First-principles data

triclinic Zn₅CdS₂Se₄ (P1) / MACE-MPA-0 (machine-learned potential) / unit cell volume (12 atoms) 281.9 Å³
Sn7Si2C (R3m) / DFT (PBEsol) / unit cell volume (hexagonal axes, Z = 3) 842.5 Å³
melilite-type Y₂Be₂SiO₇ / DFT (r2SCAN) / unit cell volume (Z = 2) 252.2 Å³
orthorhombic intermetallic Y₂ReRu₂ (Immm) / MACE-MPA-0 (machine-learned potential) / unit cell volume 206.9 Å³ / number of atoms in the cell 10
rhombohedral ordered In₀.₅Al₀.₅As₀.₂₅Sb₀.₇₅ (R3m) / GAM / unit cell volume (hexagonal axes, 24 atoms) 786.7 Å³
tetragonal rubidium tetrachlorocuprate(II) (P4/mmm) / r2SCAN+rVV10 / unit cell volume (Z = 1) 221.0 Å³
Cr2MoSi (Ama2) / HSE12s+SOC / unit cell volume (Z = 4) 193.8 Å³ / volume per atom 12.11 Å³
cubic molybdenum germanide MoGe (P2₁3) / DFT (PBE) / unit cell volume 125.0 Å³ / number of atoms in the cell 8
H2Ba2SOI2 (Cm) / rev-vdW-DF2 / unit cell volume 419.2 Å³ / number of atoms in the cell 16 / volume per atom 26.20 Å³
Ba2CaHfH2O4 (P4/mbm) / DFT (r2SCAN) / unit cell volume (20 atoms) 308.4 Å³ / volume per atom 15.42 Å³
monoclinic ordered ZnIn₀.₅Ga₀.₅AlO₄ (Pm) / MACE-MPA-0 (machine-learned potential) / unit cell volume (14 atoms) 154.8 Å³ / volume per atom 11.06 Å³
monoclinic Ca₂GeS₃ (C2/c) / DFT (r2SCAN) / unit cell volume (Z = 4) 543.2 Å³ / volume per atom 22.63 Å³